{"formula": "half-Heusler NiMgSb", "sg": "F-43m", "xc": "anisotropic Eliashberg theory in PBEsol", "superconducting transition temperature from anisotropic Eliashberg theory [K]": 0.0}
{"formula": "Ga₂KGe₂", "sg": "I4/mmm", "xc": "anisotropic Eliashberg theory in PBEsol", "superconducting transition temperature from anisotropic Eliashberg theory [K]": 0.5}